Calculated properties

r2SCAN with HSE06's shift run on amorphous Ge26As19Sn5Te50 (remark: a learned potential made the glass; this method failed a lab check: Tauc gap, between like materials) finished: calculated Tauc gap = 0.492 eV
r2SCAN with HSE06's shift run on As45S55 glass (remark: a learned potential made the glass; this method failed a lab check: Tauc gap, between like materials) finished: calculated Tauc gap = 1.956 eV
r2SCAN with HSE06's shift run on Ge38Sb30S26Te6 glass (remark: a learned potential made the glass; this method failed a lab check: Tauc gap, between like materials) finished: calculated Tauc gap = 0.387 eV
r2SCAN with HSE06's shift run on amorphous Si20Te80 (remark: a learned potential made the glass; this method failed a lab check: Tauc gap, between like materials) finished: calculated Tauc gap = 0.891 eV
r2SCAN with HSE06's shift run on Si0.3Zr0.27Hf0.24Al0.19O1.138N0.511 glass (remark: a learned potential made the glass) finished: calculated Tauc gap = 3.845 eV, refractive index n at λ = 633 nm = 2.101
r2SCAN with HSE06's shift run on Ge35Se49Te16 glass (remark: a learned potential made the glass; this method failed a lab check: Tauc gap, between like materials) finished: calculated Tauc gap = 1.051 eV
r2SCAN with HSE06's shift run on 73.3Al2O3–17.1B2O3–9.5SiO2 glass (mol%) (remark: a learned potential made the glass) finished: calculated Tauc gap = 5.911 eV, refractive index n at λ = 633 nm = 1.646
r2SCAN with HSE06's shift run on As30Se61Te9 glass (remark: a learned potential made the glass; this method failed a lab check: Tauc gap, between like materials) finished: calculated Tauc gap = 1.386 eV
r2SCAN with HSE06's shift run on amorphous Sb35Ge7Te58 (remark: a learned potential made the glass; this method failed a lab check: Tauc gap, between like materials) finished: calculated Tauc gap = 0.642 eV
r2SCAN with HSE06's shift run on amorphous Al55B45 oxynitride with 10% N (remark: a learned potential made the glass) finished: calculated Tauc gap = 6.028 eV, refractive index n at λ = 633 nm = 1.619
r2SCAN with HSE06's shift run on 77.3HfO2–22.7Al2O3 glass (mol%) (remark: a learned potential made the glass) finished: calculated Tauc gap = 5.671 eV, refractive index n at λ = 633 nm = 1.968
r2SCAN with HSE06's shift run on Ge35Te35Se30 glass (remark: a learned potential made the glass; this method failed a lab check: Tauc gap, between like materials) finished: calculated Tauc gap = 0.818 eV
r2SCAN with HSE06's shift run on Si0.73Ca0.27O0.548N0.788 glass (remark: a learned potential made the glass) finished: calculated Tauc gap = 4.747 eV, refractive index n at λ = 633 nm = 1.863
r2SCAN with HSE06's shift run on 41.8Ta2O5–32.6BaO–25.5SiO2 glass (mol%) (remark: a learned potential made the glass) finished: calculated Tauc gap = 4.956 eV, refractive index n at λ = 633 nm = 1.926
r2SCAN with HSE06's shift run on Ge48Sb7Se30Te15 glass (remark: a learned potential made the glass; this method failed a lab check: Tauc gap, between like materials) finished: calculated Tauc gap = 0.431 eV
r2SCAN with HSE06's shift run on Ge40Sb17Te31Se12 glass (remark: a learned potential made the glass; this method failed a lab check: Tauc gap, between like materials) finished: calculated Tauc gap = 0.426 eV
r2SCAN with HSE06's shift run on Al0.5Si0.5O0.751N0.666 glass (remark: a learned potential made the glass) finished: calculated Tauc gap = 5.221 eV, refractive index n at λ = 633 nm = 1.826